SevenNet-l3i5 (machine-learned potential) gives Ti2FeCo2 [Immm] a cell volume V of 135.9 Å³ and a number of formula units Z of 2.
DFT-r2SCAN gives triclinic Li$_7$CmO$_6$ [#1] a cell volume V of 140.8 Å³ and a number of atoms in the cell of 14.
DFT-PBEsol predicts that cubic plutonium telluride [#225] has a cell volume V of 235.2 Å³, a number of formula units Z of 4 and a volume per atom of 29.39 Å³.
DFT-PBEsol gives Ba3Co2O6 [I4/mmm] a cell volume V (Z = 2) of 322.3 Å³.
DFT-PBEsol gives orthorhombic SnSi$_4$ [#44] a cell volume V of 450.4 Å³ and a number of formula units Z of 4.
r2SCAN+rVV10 gives triclinic molybdic anhydride [#1] a cell volume V (72 atoms) of 921.6 Å³.
DFT (LDA) predicts that chalcopyrite copper thiogallate has a cell volume V (Z = 4) of 285.9 Å³.
DFT-r2SCAN gives monoclinic Ba$_2$RuO$_6$ [#14] a cell volume V of 1087 Å³ and a number of atoms in the cell of 72.
DFT-PBEsol gives monoclinic CoPdNi$_2$Si$_8$ [#8] a cell volume V (24 atoms) of 323.4 Å³.
SevenNet-0 (machine-learned potential) gives Ca3PF3 [P21/m] a cell volume V of 298.5 Å³ and a number of atoms in the cell of 14.
r2SCANh gives orthorhombic In$_{15}$IrMo$_8$O$_{48}$ [#42] a cell volume V (288 atoms) of 3479 Å³.
DFT-r2SCAN predicts that triclinic FeGa$_8$(BF$_3$)(BF$_4$)$_7$ [#1] has a cell volume V of 735.8 Å³ and a number of formula units Z of 1.
DFT-HSE06 predicts that monoclinic K$_{15}$Sc$_7$Ir$_8$O$_{30}$ [#12] has a cell volume V (120 atoms) of 1571 Å³ and a volume per atom of 13.09 Å³.
DFT-r2SCAN gives MgSbF5 [C2/c] a cell volume V of 398.4 Å³ and a number of atoms in the cell of 28.
r2SCAN+D3(BJ)-ATM gives Zn4SeS2Te [Cm] a cell volume V (16 atoms) of 355.8 Å³.
r2SCAN+D3(BJ)+SOC predicts that YAu2AgGa2 [P-3m1] has a cell volume V of 111.3 Å³ and a number of formula units Z of 1.
r2SCAN+rVV10 predicts that cubic ordered Sn$_{0.875}$Si$_{0.125}$ [#215] has a cell volume V of 262.5 Å³ and a number of atoms in the cell of 8.
DFT-PBEsol gives monoclinic CsRbK$_2$O$_4$ [#5] a cell volume V (16 atoms) of 337.4 Å³.
DFT-r2SCAN predicts that orthorhombic LaMnRuP$_2$ [#22] has a cell volume V of 1012 Å³ and a number of formula units Z of 12.
DFT-PBEsol gives monoclinic In$_2$As$_3$Sc$_3$N$_8$ [#6] a cell volume V of 236.1 Å³ and a number of formula units Z of 1.
DFT-r2SCAN gives tetragonal BaIn$_6$Al$_2$ [#123] a cell volume V (9 atoms) of 239.9 Å³.
DFT-PBEsol gives hexagonal LiCuGa$_2$O$_4$ [#187] a cell volume V of 86.76 Å³ and a number of formula units Z of 1.
MACE-MPA-0+D3(BJ) (machine-learned potential) predicts that tetragonal BST 50/50 [#107] has a cell volume V (20 atoms) of 250.9 Å³ and a volume per atom of 12.55 Å³.
DFT-r2SCAN predicts that tetragonal Ba$_2$SrMg [#123] has a cell volume V (4 atoms) of 209.3 Å³ and a volume per atom of 52.32 Å³.
DFT-r2SCAN gives tetragonal FeTiN$_2$ [#141] a cell volume V (16 atoms) of 151.5 Å³.
DFT-PBEsol gives cubic Hf$_2$PdGa [#225] a cell volume V (16 atoms) of 286.2 Å³ and a volume per atom of 17.89 Å³.
DFT (LDA) predicts that monoclinic HfZrV$_2$Si$_4$ [#6] has a cell volume V of 116.7 Å³, a number of atoms in the cell of 8 and a volume per atom of 14.58 Å³.
DFT-PBEsol gives MgZnAl4O8 [F-43m] a cell volume V of 531.7 Å³ and a number of formula units Z of 4.
r2SCAN+rVV10 predicts that orthorhombic Rb$_2$PtAs$_2$ [#63] has a cell volume V (Z = 4) of 598.0 Å³.
DFT-r2SCAN gives rhombohedral Y$_2$N [#166] a cell volume V (hexagonal axes) of 188.8 Å³, a number of atoms in the cell of 9 and a volume per atom of 20.98 Å³.
B3LYP predicts that Cu15Si8O24I [P1] has a cell volume V of 666.7 Å³ and a number of atoms in the cell of 48.
DFT-r2SCAN gives cubic MgCu$_2$Ge [#225] a cell volume V (Z = 4) of 224.2 Å³.